r²SCAN+rVV10 run on Ag(O2)F in Cmcm finished: magnetization M = 0.00 μB/atom
r²SCAN+rVV10 run on ZnMn2SiS5 in C222_1 finished: magnetization M = 0.00 μB/atom
HSE06+D3 run on cinnabar-type HgSe in P3221 finished: magnetization M = 0.00 μB/atom
DFT-r2SCAN run on Ba6MgSi2 in Immm finished: magnetization M = 0.00 μB/atom
DFT-r2SCAN run on Zr2Fe3Cu in P6_3/mmc finished: magnetization M = 0.00 μB/atom
r²SCAN+rVV10 run on Zr3IBr7 in P3m1 finished: magnetization M = 0.18 μB/atom
r²SCAN+rVV10 run on BaTeCl in Cmce finished: magnetization M = 0.00 μB/atom
DFT-r2SCAN run on MoCrP in Pnma finished: magnetization M = 0.00 μB/atom
DFT-r2SCAN run on HfZr3Nb8 in R3m finished: magnetization M = 0.16 μB/atom
r²SCAN+U run on BaFeRuO6 in P312 finished: magnetization M = 0.00 μB/atom
r²SCAN+D3(BJ) run on 1T-vanadium(IV) sulfide finished: magnetization M = 0.33 μB/atom
DFT-r2SCAN run on MgCoAl4 in Pmma finished: magnetization M = 0.00 μB/atom
DFT-r2SCAN run on RbNa2(CO3)2 in C2/m finished: magnetization M = 0.09 μB/atom
DFT-r2SCAN run on Sc5TiZn6 in Cmmm finished: magnetization M = 0.00 μB/atom
DFT-r2SCAN run on MoNiB2 in Pnma finished: magnetization M = 0.00 μB/atom
DFT-r2SCAN run on Mg3B2I12 in P-3 finished: magnetization M = 0.00 μB/atom
DFT-r2SCAN run on RbNp(SO4)2 in P2_1/c finished: magnetization M = 0.33 μB/atom
DFT-r2SCAN run on CoRh14Pt in Amm2 finished: magnetization M = 0.00 μB/atom
DFT-r2SCAN run on Sc3MgRu4 in Im-3m finished: magnetization M = 0.00 μB/atom
r²SCAN+U run on Fe21O23 in P1 finished: magnetization M = 0.00 μB/atom
r²SCAN+rVV10 run on KTlSiSe3 in C2/m finished: magnetization M = 0.00 μB/atom
DFT (LDA) run on MnCoPtAl in F-43m, +1% equibiaxial strain in (110) finished: magnetization M = 1.24 μB/atom
mTASK run on CrCl6 in P-31m, lattice fixed to that of MoCl6 finished: magnetization M = 0.00 μB/atom
DFT-r2SCAN run on V2MoCo9 in P4/mmm finished: magnetization M = 0.39 μB/atom